Computed values

r²SCAN predicts that wurtzite-derived Mg2SbN3 (at 600 K) has an intragranular κ_lat along the a axis (grain size 100 nm) of 7.6 W/m-K, a lattice contribution to the thermal conductivity along b within one grain of size 100 nm of 8.3 W/m-K and a phonon thermal conductivity in the c direction inside one 100 nm grain of 12 W/m-K.
r2SCAN+rVV10 gives VTe (space group P4/nmm) (at 600 K) an intragranular κ_lat along the a axis (grain size 100 nm) of 4.5 W/m-K, a lattice contribution to the thermal conductivity along b within one grain of size 100 nm of 4.5 W/m-K and a phonon thermal conductivity in the c direction inside one 100 nm grain of 0.59 W/m-K.
r²SCAN predicts that Sb3O4Cl (space group P2/c) (at 300 K) has an intragranular κ_lat along the a axis (grain size 100 nm) of 0.79 W/m-K, a lattice contribution to the thermal conductivity along b within one grain of size 100 nm of 0.73 W/m-K and a phonon thermal conductivity in the c direction inside one 100 nm grain of 1.8 W/m-K.
r2SCAN+U gives MnSbO4 (space group Cmmm) (at 600 K) an intragranular κ_lat along the a axis (grain size 100 nm) of 9.8 W/m-K, a lattice contribution to the thermal conductivity along b within one grain of size 100 nm of 3.7 W/m-K and a phonon thermal conductivity in the c direction inside one 100 nm grain of 22 W/m-K.
r²SCAN predicts that Ta2S (space group Pbcm) (at 600 K) (remark: metallic, and in good metals electrons carry most of the heat; the lattice part leaves out scattering by electrons, so may be too high) has an intragranular κ_lat along the a axis (grain size 100 nm) of 2.9 W/m-K, a lattice contribution to the thermal conductivity along b within one grain of size 100 nm of 4.3 W/m-K and a phonon thermal conductivity in the c direction inside one 100 nm grain of 1.6 W/m-K.
r2SCAN+U gives honeycomb layered Na3Co2SbO6 (at 300 K) an intragranular κ_lat along the a axis (grain size 100 nm) of 6.1 W/m-K, a lattice contribution to the thermal conductivity along b within one grain of size 100 nm of 5.8 W/m-K and a phonon thermal conductivity in the c direction inside one 100 nm grain of 3.7 W/m-K.
r²SCAN predicts that CoCr2Se4 (space group C2/m) (at 300 K) has an intragranular κ_lat along the a axis (grain size 100 nm) of 1.9 W/m-K, a lattice contribution to the thermal conductivity along b within one grain of size 100 nm of 3.1 W/m-K and a phonon thermal conductivity in the c direction inside one 100 nm grain of 2.8 W/m-K.
r2SCAN+U gives SrV2O(PO4)2 (space group Pnma) (at 300 K) an intragranular κ_lat along the a axis (grain size 100 nm) of 1.5 W/m-K, a lattice contribution to the thermal conductivity along b within one grain of size 100 nm of 1.7 W/m-K and a phonon thermal conductivity in the c direction inside one 100 nm grain of 1.2 W/m-K.